## C9H7ClN2S2 [P21]
r2SCAN+rVV10 results
field gradient Vzz (Cl): 36.3 ×10²¹ V/m²
field gradient's asymmetry (Cl): 0.08
quadrupole coupling size (Cl): 71.8 MHz
highest NQR line (Cl): 35.9 MHz

## largely disordered Zn on amorphous HfO2 with 4.5 O/nm² between them
r²SCAN results
remark: a learned potential made the glass
work function of the parted electrode: 4.999 eV

## HfIr3(100) (Pm-3m)/Cu(100) (Fm-3m)
r2SCAN+rVV10 results
work of separation: 4.04 J/m²
shortest distance across: 2.42 Å
contact potential: 0.538 eV

## AlAs(110) (F-43m)/BiPO4(10-10) (P3_121)
r2SCAN+rVV10 results
shortest distance across: 1.81 Å

## BaPdPtAs2 [I4/mmm]
HSE06 results
calculated band gap: 0.00 eV

## Zr6Fe2Pt [Immm]
r²SCAN results
calculated band gap: 0.00 eV

## LiInTe2 [P-3m1], uniaxial [11-20] strain of +1.5%
PBEsol results
lowest optical phonon at the zone centre (negative if imaginary): 85.91 cm⁻¹

## β-PrZnPO [R-3m], electron transport
r2SCAN + spin-orbit coupling results
highest power factor over relaxation time (300 K): 23 ×10¹⁰ W/(m K² s)
highest power factor over relaxation time (600 K): 51 ×10¹⁰ W/(m K² s)
highest power factor over relaxation time (900 K): 71 ×10¹⁰ W/(m K² s)